DFT results

[r2SCAN+rVV10] cubic TmAu(100) on a tetragonal SnO2(100) substrate, lattice match 2: minimum interfacial distance = 2.01 angstrom, potential step due to the interface dipole = -2.26 eV
[r2SCAN+rVV10] Fm-3m HfC(100) on P-3m1 Mg3Sb2(0001): minimum interfacial distance = 2.13 angstrom, potential step due to the interface dipole = 1.46 eV
[r2SCAN+rVV10] cubic Nb3Al2C(100) on a cubic Xe(100) substrate: minimum interfacial distance = 3.08 angstrom, potential step due to the interface dipole = 0.970 eV
[r2SCAN+rVV10] Pm-3n V3Sn(100) on Pnma Sb2S3(100): minimum interfacial distance = 2.25 angstrom, potential step due to the interface dipole = -0.98 eV
[r2SCAN+rVV10] hexagonal Mg(10-10) on an orthorhombic TcP3(100) substrate: minimum interfacial distance = 2.61 angstrom, potential step due to the interface dipole = -1.24 eV
[r2SCAN+rVV10] hexagonal Mn5Ge3(0001) on a rhombohedral Sb2Te2Se(0001) substrate: minimum interfacial distance = 2.80 angstrom, potential step due to the interface dipole = -0.40 eV
[r2SCAN+rVV10] hexagonal Hf3Al3C5(0001) on a tetragonal NbAs(001) substrate: minimum interfacial distance = 2.60 angstrom
[r2SCAN+rVV10] tetragonal Nb4O5(100) on an orthorhombic Sc2Te3(001) substrate: minimum interfacial distance = 1.93 angstrom, potential step due to the interface dipole = -0.92 eV
[r2SCAN+rVV10] rock-salt NbN(100) on a hexagonal SrAgP(10-14) substrate: minimum interfacial distance = 2.27 angstrom, potential step due to the interface dipole = 0.19 eV
[r2SCAN+rVV10] Pa-3 PdSb2(111) on Pmmn Cu3Al(100): minimum interfacial distance = 2.53 angstrom
[r2SCAN+rVV10] monoclinic MoO2(10-1) on a tetragonal AlInP2(100) [zincblende (110)] substrate: minimum interfacial distance = 1.67 angstrom, potential step due to the interface dipole = -0.268 eV
[r2SCAN+rVV10] face-centered cubic Pt(111) on a polar orthorhombic ZrO2(110) substrate: minimum interfacial distance = 2.05 angstrom, potential step due to the interface dipole = 1.65 eV